{"compound": "MnPuF6", "space_group": "Fm-3m", "method": "r2SCAN+U", "unit cell volume [Å³]": 607.7, "number of atoms in the cell": 32}
{"compound": "Cs2Na2HgSb2", "space_group": "R-3m", "method": "PET-OMat-S+D3(BJ) (machine-learned potential)", "unit cell volume (hexagonal axes) [Å³]": 915.5, "number of atoms in the cell": 21}
{"compound": "Ta6NbC7", "space_group": "Immm", "method": "DFT (PBEsol)", "volume of the conventional unit cell (28 atoms) [Å³]": 306.6}
{"compound": "Mg2Zn4Se3Te3", "space_group": "P3m1", "method": "DFT (PBEsol)", "cell volume (12 atoms) [Å³]": 317.8}
{"compound": "NbVInC", "space_group": "P6_3mc", "method": "r2SCAN meta-GGA", "unit cell volume (Z = 2) [Å³]": 116.6, "volume per atom [Å³]": 14.57}
{"compound": "Rb3Cr7O12", "space_group": "C2/m", "method": "r2SCAN meta-GGA", "unit cell volume [Å³]": 523.2, "number of atoms in the cell": 44}
{"compound": "Mg2GeO4", "space_group": "P-3m1", "method": "PET-MAD-S 1.6+D3(BJ) (machine-learned potential)", "unit cell volume (14 atoms) [Å³]": 151.5}
{"compound": "AcNiSn2", "space_group": "Cmcm", "method": "r2SCAN meta-GGA", "unit cell volume (16 atoms) [Å³]": 398.9, "volume per atom [Å³]": 24.93}
{"compound": "ThTiF8", "space_group": "Pm", "method": "r2SCAN+rVV10", "unit cell volume (10 atoms) [Å³]": 151.5}
{"compound": "Ba2CdGa2O6", "space_group": "C2/m", "method": "HISS", "volume of the conventional unit cell [Å³]": 351.8, "number of formula units Z": 2, "volume per atom [Å³]": 15.99}
{"compound": "RbLi2InCl6", "space_group": "R-3", "method": "r2SCAN meta-GGA", "unit cell volume (hexagonal axes) [Å³]": 840.4, "number of formula units Z": 3}
{"compound": "Ca2FeTa2O8", "space_group": "C2/c", "method": "r2SCAN+U", "volume of the conventional unit cell (Z = 4) [Å³]": 647.9}
{"compound": "Lu7Pd2Te2", "space_group": "Imm2", "method": "DFT (PBE)", "unit cell volume (Z = 2) [Å³]": 568.0}
{"compound": "Pt3CdO6", "space_group": "Cmmm", "method": "rSCAN", "cell volume [Å³]": 235.9, "number of atoms in the cell": 20, "volume per atom [Å³]": 11.79}
{"compound": "rock-salt PbS", "method": "MACE-MPA-0 (machine-learned potential)", "cell volume [Å³]": 218.1, "number of formula units Z": 4}
{"compound": "ScZrN2", "space_group": "P4/mmm", "method": "r2SCAN-L", "volume of the unit cell [Å³]": 46.87, "number of formula units Z": 1}
{"compound": "Cu2PSe3", "space_group": "Imm2", "method": "r2SCAN+rVV10", "unit cell volume (Z = 2) [Å³]": 242.9}
{"compound": "GdPd2In", "space_group": "Immm", "method": "PET-OMat-S (machine-learned potential)", "unit cell volume [Å³]": 160.8, "number of formula units Z": 2}
{"compound": "BaLaAgTe3", "space_group": "P2_1/m", "method": "r2SCAN+rVV10", "unit cell volume [Å³]": 427.3, "number of formula units Z": 2}
{"compound": "Y17Zr2N21", "space_group": "C2/m", "method": "r2SCAN meta-GGA", "unit-cell volume [Å³]": 1126, "number of formula units Z": 2, "volume per atom [Å³]": 14.07}
{"compound": "Ba3Li2ZnCd3Ga6", "space_group": "C2", "method": "DFT (PBEsol)", "unit cell volume [Å³]": 699.1, "number of formula units Z": 2}
{"compound": "GaN", "space_group": "P6_3/mmc", "method": "GFN1-xTB (tight binding)", "cell volume (4 atoms) [Å³]": 51.13}
{"compound": "Rb2TeBr6", "space_group": "I4/m", "method": "HSE06 hybrid DFT", "unit cell volume (18 atoms) [Å³]": 667.7}
{"compound": "NiPtAl2O8", "space_group": "Pmmm", "method": "MACE-MPA-0 (machine-learned potential)", "conventional cell volume [Å³]": 120.9, "number of formula units Z": 1}
{"compound": "VMoPt4", "space_group": "Pmmm", "method": "GAM", "unit cell volume (6 atoms) [Å³]": 90.47, "volume per atom [Å³]": 15.08}
{"compound": "NbVN2", "space_group": "Pmm2", "method": "DFT (PBEsol)", "volume of the unit cell (Z = 1) [Å³]": 38.19}
{"compound": "Al4P3As", "space_group": "Cm", "method": "PET-OMat-S (machine-learned potential)", "volume of the unit cell [Å³]": 344.0, "number of atoms in the cell": 16}
{"compound": "Hf3VTe8", "space_group": "R-3m", "method": "r2SCAN+rVV10", "unit cell volume (hexagonal axes, 36 atoms) [Å³]": 1099}
{"compound": "CoZnH3", "space_group": "Pm-3m", "method": "r2SCAN meta-GGA", "cell volume V (Z = 1) [Å³]": 33.90}
{"compound": "In3GaP2Sb2", "space_group": "Amm2", "method": "MACE-MPA-0 (machine-learned potential)", "cell volume V [Å³]": 475.1, "number of formula units Z": 2}
{"compound": "ZrTa2Ge2Si4", "space_group": "C2", "method": "MACE-MPA-0 (machine-learned potential)", "cell volume [Å³]": 279.5, "number of formula units Z": 2}
{"compound": "K2FeAuCl6", "space_group": "P21/c", "method": "r2SCAN+rVV10", "unit cell volume (20 atoms) [Å³]": 511.0}